First-principles data

- Ca5Sn2P6 [Pbam]: r2SCAN meta-GGA single-crystal elastic constant C44 17.7 GPa, single-crystal elastic constant C55 30.5 GPa, single-crystal elastic constant C66 26.5 GPa